Calculated properties

FeSb2O6 [No. 1] was studied in r²SCAN+U, where its volume of the unit cell (Z = 1) equals 107.5 Å³ and its volume per atom equals 11.95 Å³.
CaLaGeSn [Amm2] was studied in DFT-LDA, where its volume of the unit cell equals 217.0 Å³, its number of atoms in the cell equals 8 and its volume per atom equals 27.13 Å³.
Within r²SCAN, TaCoNi2 [No. 38] is found to have a volume of the unit cell (16 atoms) of 189.9 Å³ and a volume per atom of 11.87 Å³.
zirconium titanate (ZrTiO4) [No. 12] was studied in MACE-MPA-0 (machine-learned potential), where its volume of the unit cell equals 327.4 Å³ and its number of atoms in the cell equals 24.
Sr(OCN)2 [Fdd2] was studied in r²SCAN, where its volume of the unit cell (Z = 8) equals 812.6 Å³.
Within PET-OMAD-S (machine-learned potential), Mg2CdWO6 [Imm2] is found to have a volume of the unit cell (Z = 2) of 295.6 Å³.
Zr2NiAl [No. 25] was studied in PET-OMat-S (machine-learned potential), where its volume of the unit cell (4 atoms) equals 72.23 Å³.
Within TM, MnCd2 [No. 123] (remark: not the ground state) is found to have a volume of the unit cell of 63.95 Å³ and a number of atoms in the cell of 3.